First-principles data

We ran hybrid DFT (HSE06) on LiTl2CrF6 (Fm-3m) and found that its computed minimum vertical gap between the valence and conduction bands is 4.48 eV and its computed band gap with SOC is 4.44 eV.
When Sc₂GeO₅ (No. 15) is calculated with hybrid DFT (HSE06), the computed minimum vertical gap between the valence and conduction bands is 6.18 eV.
When IrSbTe (No. 198) is calculated with hybrid DFT (HSE06), the computed minimum vertical gap between the valence and conduction bands is 1.62 eV, the ρ is 11.15 g/cm^3 and the decomposition energy (negative if stable) is -115 meV atom⁻¹. Experimentally, it has a density of 11.2 g/cm³ (pyrite type, 298 K, ordered, X-ray density).
When Rh₂GaLi₃O₆ (No. 12) is calculated with hybrid DFT (HSE06), the computed minimum vertical gap between the valence and conduction bands is 3.85 eV and the computed band gap with SOC is 3.83 eV.
We ran hybrid DFT (HSE06) on CaO2 (Immm) and found that its computed minimum vertical gap between the valence and conduction bands is 4.63 eV.
We ran hybrid DFT (HSE06) on AgKSO₄ (No. 159) and found that its computed minimum vertical gap between the valence and conduction bands is 4.91 eV and its computed band gap with SOC is 4.37 eV.
When Y₂Ba₃H₂O₅ (No. 44) is calculated with hybrid DFT (HSE06), the computed minimum vertical gap between the valence and conduction bands is 5.14 eV and the computed band gap with SOC is 4.79 eV.
When RhCo₂Sr₃O₉ (No. 5) is calculated with hybrid DFT (HSE06), the computed minimum vertical gap between the valence and conduction bands is 0.95 eV.
We ran hybrid DFT (HSE06) on C₁₀H₈CuN₁₀ (No. 14) and found that its computed minimum vertical gap between the valence and conduction bands is 3.65 eV.
We ran DFT (r2SCAN) on alpha-Ga₄GeO₈ and found that its computed minimum vertical gap between the valence and conduction bands is 3.08 eV.
We ran hybrid DFT (HSE06) on WK₂Cl₄F₂ (No. 12) and found that its computed minimum vertical gap between the valence and conduction bands is 1.83 eV.
When CoRbCs₂F₆ (No. 71) is calculated with r2SCAN+U, the computed minimum vertical gap between the valence and conduction bands is 2.60 eV.